InNY2 in P63/mmc; r2SCAN, from the Fermi surface; average plasma frequency ωp 4.02 eV
Al2Ge2O7 in C2/c, aluminum vacancy defect (VAl); r2SCAN with HSE06 band edges (remark: further charges may be stable); triple acceptor level (−2/−3) above Ev 3.52 eV; triple acceptor level (−2/−3) below Ec 2.10 eV
C14H16CdI2N4O2 in C2/c; r2SCAN+rVV10; number of electrons in occupied 2p states per N atom 3.7; DOS-weighted average of E − E_VBM over occupied N 2p states -4.99 eV; number of electrons in occupied 1s states per H atom 0.7; DOS-weighted average of E − E_VBM over occupied H 1s states -5.45 eV; number of electrons in occupied 4d states per Cd atom 10; DOS-weighted average of E − E_VBM over occupied Cd 4d states -6.93 eV
Sc4Ni2PtZn in R-3m; r2SCAN; worst-axis ρ0λ 15.5 ×10⁻¹⁶ Ω m²
La2O5Si in P21/c, (10-1) face, O termination above 2 O and La, from the bulk band edges; HSE06; surface EA 0.93 eV
ZnF2 (110) (rutile type) with a Ti (0001) overlayer; r2SCAN+rVV10 with HSE06 band edges; electron injection barrier 0.96 eV
AcMn2I8 in C2/m; r2SCAN+U+rVV10; number of electrons in occupied 3d states per Mn atom 5.3; DOS-weighted average of E − E_VBM over occupied Mn 3d states -3.64 eV; number of electrons in occupied 6d states per Ac atom 1.8; number of electrons in occupied 5f states per Ac atom 0.5; DOS-weighted average of E − E_VBM over occupied Ac 5f states -2.17 eV; number of electrons in occupied 5p states per I atom 5.3
SbSn2Te3Y6 in C2/m; r2SCAN+rVV10; absorption cross section per particle volume (C_abs/V) for a small sphere immersed in water, 400 to 700 nm 14 μm²/μm³; absorption cross section per particle volume (C_abs/V) for a small sphere immersed in water, 700 to 1350 nm 5.7 μm²/μm³